Calculated properties

When Sc2Pt2InAl3 in Cm, #8 is calculated with r2SCAN, the reflectance at a wavelength of 450 nm is 48 %, the reflectance at a wavelength of 550 nm is 53 %, the reflectance at a wavelength of 633 nm is 55 % and the reflectance at a wavelength of 650 nm is 56 %.
We ran r2SCAN on Y3Mg3Pd2Au in P-62m and found that its reflectance at a wavelength of 450 nm is 50 %, its reflectance at a wavelength of 550 nm is 63 %, its reflectance at a wavelength of 633 nm is 63 % and its reflectance at a wavelength of 650 nm is 64 %.
When Sc2RhPtIn4 in Amm2, #38 is calculated with r2SCAN, the reflectance at a wavelength of 450 nm is 54 %, the reflectance at a wavelength of 550 nm is 50 %, the reflectance at a wavelength of 633 nm is 53 % and the reflectance at a wavelength of 650 nm is 54 %.
When Ca4Pt3Ag in R-3m, #166 is calculated with r2SCAN, the reflectance at a wavelength of 450 nm is 58 %, the reflectance at a wavelength of 550 nm is 65 %, the reflectance at a wavelength of 633 nm is 65 % and the reflectance at a wavelength of 650 nm is 64 %.
We ran r2SCAN on SrRu4Ge6 in I-42m, #121 and found that its reflectance at a wavelength of 450 nm is 46 %, its reflectance at a wavelength of 550 nm is 46 %, its reflectance at a wavelength of 633 nm is 41 % and its reflectance at a wavelength of 650 nm is 41 %.
We ran r2SCAN+rVV10 on Sr3La2Pt4Zn2 in P-3m1, #164 and found that its reflectance at a wavelength of 450 nm is 38 %, its reflectance at a wavelength of 550 nm is 53 %, its reflectance at a wavelength of 633 nm is 55 % and its reflectance at a wavelength of 650 nm is 55 %.
When Li2Ba2Cd in Immm, #71 is calculated with r2SCAN, the reflectance at a wavelength of 450 nm is 51 %, the reflectance at a wavelength of 550 nm is 57 %, the reflectance at a wavelength of 633 nm is 60 % and the reflectance at a wavelength of 650 nm is 60 %.
We ran r2SCAN+U on NiSbO4 in I41md and found that its reflectance at a wavelength of 450 nm is 11 %, its reflectance at a wavelength of 550 nm is 14 %, its reflectance at a wavelength of 633 nm is 33 % and its reflectance at a wavelength of 650 nm is 37 %.